Computed values

Within r2SCAN+rVV10, C12H32Br2CuO10 (space group P-1) is found to have an electron effective mass at 2° from the b axis of 3.4 m_e.
Within r2SCAN, ordered SrCd0.5Zn0.5OSe (space group P3m1) is found to have a m_e* (∥ ab) of 0.20 m_e and a m_e*[001] of 0.32 m_e.
Within r2SCAN+rVV10, C4H5BrN2S (space group Pca21) is found to have an electron effective mass along b of 14 m_e and a m_e*[001] of 24 m_e.
Within r2SCAN+rVV10, CsYMgSe3 (space group P21/m) is found to have an electron effective mass along b of 0.30 m_e, an electron effective mass along a direction 2° from [100] of 0.82 m_e and an electron effective mass at 2° from the normal to the ab plane of 4.5 m_e.